Compound; Space group; Method; Remark; Result
ZnGa2SiAs4; I-4; r2SCAN; -; net magnetic moment 0.00 μB per formula unit
YCrMoO6; P1; r2SCAN; the magnetic order is undecided; net magnetic moment 3.00 μB/formula unit
As2O5; P41212; r2SCAN+rVV10; -; magnetic moment 0.00 μB per formula unit
3R-WS2; R3m; vdW-DF3-opt2; -; total spin moment per formula unit 0.00 μB